{"compound": "InAlO3", "space_group": "R3m", "method": "optB86b-vdW", "unit cell volume (hexagonal axes) [Å³]": 165.8, "number of atoms in the cell": 15}
{"compound": "NbFeS5", "space_group": "P21/m", "method": "r²SCAN+rVV10", "remark": "doubtful", "volume of the conventional unit cell (Z = 2) [Å³]": 259.7}
{"compound": "GaAlIn6P8", "space_group": "No. 38", "method": "MACE-MPA-0 (machine-learned potential)", "unit cell volume (32 atoms) [Å³]": 648.8}
{"compound": "V2Ba3S8", "space_group": "No. 166", "method": "GGA-PBE", "conventional cell volume (hexagonal axes) [Å³]": 1036, "number of formula units Z": 3}
{"compound": "CuCeRb2F8", "space_group": "No. 2", "method": "r²SCAN", "unit cell volume [Å³]": 197.4, "number of atoms in the cell": 12, "volume per atom [Å³]": 16.45}
{"compound": "Ag3Na5Se4", "space_group": "No. 215", "method": "r²SCAN", "volume of the unit cell [Å³]": 282.1, "number of formula units Z": 1}
{"compound": "NbTaZr2Ge2", "space_group": "No. 71", "method": "SCAN+rVV10", "unit cell volume [Å³]": 219.1, "number of atoms in the cell": 12}
{"compound": "3C-silicon carbide", "space_group": "No. 216", "method": "LDA", "unit cell volume (8 atoms) [Å³]": 81.74}